r²SCAN run on Al4Ge2NiY [R-3m] finished: conventional cell volume (hexagonal axes) = 442.6 Å³, number of atoms in the cell = 24